Calculated properties

Within PET-OMAD-S (machine-learned potential), Zn₄SSe₂Te (Pmm2, orthorhombic) is found to have a unit-cell volume of 182.5 Å³, a number of formula units Z of 1 and a volume per atom of 22.81 Å³.

Within r²SCAN, Bi₃Cu₃MnMg₂ (Imm2, orthorhombic) is found to have a unit-cell volume (Z = 2) of 380.5 Å³.

AlGa₅As₆ (Cm, monoclinic) was studied in SevenNet-0 (machine-learned potential), where its cell volume equals 569.7 Å³ and its number of formula units Z equals 2.

Cu2B2SSe3 (C2) was studied in PET-MAD-S 1.6 (machine-learned potential), where its unit cell volume equals 258.4 Å³, its number of formula units Z equals 2 and its volume per atom equals 16.15 Å³.